DFT results

Compound  Space group  System  Method  Result
BaAuAlSn2  I4mm  -  r2SCAN  ρλ product along the least favorable axis 29.2 ×10⁻¹⁶ Ω m²
AlAuHf2  P4/mmm  -  r2SCAN  absorption cross section per particle volume (C_abs/V) for a small sphere immersed in water, 400 to 700 nm 18 μm²/μm³; absorption cross section per particle volume (C_abs/V) for a small sphere immersed in water, 700 to 1350 nm 5.2 μm²/μm³
MnTe2S6  C2/m  (10-1) surface, ending in half a plane of S over half a plane of Te, half a plane of S, half a plane of Mn, half a plane of S, half a plane of Te, half a plane of S and S  r²SCAN+rVV10  mean in-plane tensile surface stress 0.2 N/m
Pt2CuCa7O12  C2  -  r²SCAN+SOC  Cu orbital moment for magnetization along [401] 0.019 Bohr magnetons; local orbital moment on Cu with [−0.12 0 1] as the spin quantisation axis 0.021 Bohr magnetons